Calculated properties

Heusler Ni2MnSb (space group Fm-3m), neutral vacancy on the Mn sublattice, Mn-rich limit by DFT (r2SCAN) => defect formation enthalpy ΔHf 0.54 eV
SrMg(SO4)2 (space group R-3), neutral Mg vacancy, Mg-rich by DFT (r2SCAN) => defect formation enthalpy ΔHf 11.20 eV